Calculated properties

- Ga$_7$N$_4$As$_3$ in R3m, No. 160: PET-OMAD-S (machine-learned potential) cell volume V (hexagonal axes) 660.3 Å³, number of formula units Z 3
- LaPtCuIn$_2$ in P4/nmm, No. 129: PET-OMat-S (machine-learned potential) cell volume V 226.4 Å³, number of atoms in the cell 10